* PbLaBi4OSe8 in Cm, monoclinic: r2SCAN+rVV10 magnetic moment 0.00 μB per formula unit
* TiNb6V in Cmmm, orthorhombic: r²SCAN net moment per formula unit 0.41 μB